Reported measurements

composition & method & conventional cell volume [Å³] \\
\hline
KFe3(SO4)2(OH)6 (jarosite, R-3m, hexagonal axes, Z = 3) & experiment & 797.8 \\